Q: What does r²SCAN give for tetragonal Fe-Ni-Pt compound FeNi₂Pt₆ (space group P4₂/mnm)?
A: The ⟨V_Bader⟩(Fe) is 9.2 Å³, the ⟨V_Bader⟩(Ni) is 10.0 Å³ and the ⟨V_Bader⟩(Pt) is 16.2 Å³.

Task: estimate the r²SCAN result for Pr2Co15Al2 (space group R-3m).
Answer: ⟨V_Bader⟩(Pr) 18.2 Å³, ⟨V_Bader⟩(Co) 13.4 Å³ and ⟨V_Bader⟩(Al) 7.4 Å³